crystal; space group; case; method; m*_DOS (electrons, G0W0) [m0]
CdGe2Se; Pmn21; start: r²SCAN, carriers: electrons; G0W0 from r2SCAN, with spin-orbit coupling where it matters, at 300 K; 0.06